DFT results

Crystal & Symmetry & Theory & Result \\
\hline
CaB2GeO6 & R-3 & DFT-LDA & volume of the unit cell (hexagonal axes) 290.3 Å³; number of atoms in the cell 30; volume per atom 9.677 Å³ \\
rhombohedral In4Al3GaO12 & #146 & GGA-PBE & volume of the unit cell (hexagonal axes) 646.7 Å³; number of formula units Z 3; volume per atom 10.78 Å³ \\
tetragonal Co3Ir3Ni2Si4 & #121 & vdW-DF3-opt1 & volume of the unit cell 315.5 Å³; number of formula units Z 2; volume per atom 13.15 Å³ \\
trigonal Al2AsSb & #156 & r2SCAN meta-GGA & volume of the unit cell 104.4 Å³; number of formula units Z 1 \\
GeSi6C & R3m & MACE-MPA-0 (machine-learned potential) & volume of the unit cell (hexagonal axes) 438.6 Å³; number of formula units Z 3 \\
orthorhombic ordered Zr0.75Hf0.25N & #25 & GGA-PBEsol & volume of the unit cell 93.54 Å³; number of atoms in the cell 8 \\
MgMnO3 ilmenite & - & r2SCAN+U & volume of the unit cell (hexagonal axes, Z = 6) 290.1 Å³; volume per atom 9.670 Å³ \\
Ta2Nb3V & R-3m & HSE06 hybrid DFT & volume of the unit cell (hexagonal axes) 314.5 Å³; number of formula units Z 3; volume per atom 17.47 Å³ \\